First-principles data

r²SCAN gives monoclinic Ge1 Pd2 Sn1 (P2<sub>1</sub>/c) a per-atom electron population of the occupied Pd(4d) states of 9.3, a normalized first moment of the occupied Pd 4d projected density of states about E<sub>F</sub> of -3.86 eV, a per-atom electron population of the occupied Sn(5s) states of 1.5, a normalized first moment of the occupied Sn 5s projected density of states about E<sub>F</sub> of -7.67 eV, a per-atom electron population of the occupied Sn(5p) states of 2.5 and a normalized first moment of the occupied Sn 5p projected density of states about E<sub>F</sub> of -3.70 eV. r²SCAN+U gives BaCu(SO4)2 (P-1) a per-atom electron population of the occupied Ba(5p) states of 6.0, an occupied Ba 5p band center relative to the valence band maximum of -10.48 eV, a per-atom electron population of the occupied Cu(3d) states of 9.1, an occupied Cu 3d band center relative to the valence band maximum of -3.13 eV, a per-atom electron population of the occupied S(3p) states of 1.2 and an occupied S 3p band center relative to the valence band maximum of -6.20 eV. r²SCAN predicts that monoclinic C2 Cl2 O4 Pb2 (C2/m) has a per-atom electron population of the occupied O(2p) states of 4.7, an occupied O 2p band center relative to the valence band maximum of -3.50 eV, a per-atom electron population of the occupied Cl(3p) states of 5.5 and an occupied Cl 3p band center relative to the valence band maximum of -1.49 eV. r²SCAN gives Ca8Ga2Al (Immm) a per-atom electron population of the occupied Ga(4s) states of 1.6, a normalized first moment of the occupied Ga 4s projected density of states about E<sub>F</sub> of -5.81 eV, a per-atom electron population of the occupied Ga(4p) states of 3.8, a normalized first moment of the occupied Ga 4p projected density of states about E<sub>F</sub> of -1.21 eV, a per-atom electron population of the occupied Al(3p) states of 3.8 and a normalized first moment of the occupied Al 3p projected density of states about E<sub>F</sub> of -1.15 eV. r²SCAN gives monoclinic Ac5 As2 Cl1 O10 (C2/m) a per-atom electron population of the occupied Ac(6d) states of 1.1, an occupied Ac 6d band center relative to the valence band maximum of -2.25 eV, a per-atom electron population of the occupied Ac(5f) states of 0.4, an occupied Ac 5f band center relative to the valence band maximum of -1.71 eV, a per-atom electron population of the occupied As(4s) states of 1.2 and an occupied As 4s band center relative to the valence band maximum of -6.81 eV. r²SCAN+rVV10 predicts that triclinic C<sub>26</sub>H<sub>31</sub>NO<sub>3</sub> (P1) has a per-atom electron population of the occupied N(2p) states of 3.4 and an occupied N 2p band center relative to the valence band maximum of -4.33 eV. r²SCAN+U+rVV10 gives orthorhombic Br6 K1 Rb2 Ti1 (Pmmn) a per-atom electron population of the occupied Rb(4p) states of 6.0, an occupied Rb 4p band center relative to the valence band maximum of -10.52 eV, a per-atom electron population of the occupied K(3p) states of 6.0, an occupied K 3p band center relative to the valence band maximum of -13.05 eV, a per-atom electron population of the occupied Ti(3d) states of 2.4 and an occupied Ti 3d band center relative to the valence band maximum of -2.23 eV. r²SCAN+rVV10 predicts that C9H7AgN2 (P21) has a per-atom electron population of the occupied Ag(4d) states of 9.8, an occupied Ag 4d band center relative to the valence band maximum of -2.40 eV, a per-atom electron population of the occupied C(2p) states of 2.8, an occupied C 2p band center relative to the valence band maximum of -5.10 eV, a per-atom electron population of the occupied N(2p) states of 3.7 and an occupied N 2p band center relative to the valence band maximum of -4.60 eV.